Rh2Ni2AsP (P4mm), cobalt substituting for arsenic (Co_As), 1 in every 4 substituted by HSE06 -> density of states within about 0.4 eV of the Fermi level 0.229 states/eV per atom, spin polarisation near the Fermi level -20.85 %, net spin moment of the cell 4.31 μB, largest spin moment on one atom 2.616 μB
Pt2SSe3 (P3m1) by MS2 (remark: doubtful: the average over energy may be far from the value at the Fermi level itself, and can even change the other way) -> density of states within about 0.4 eV of the Fermi level 0.153 states/eV per atom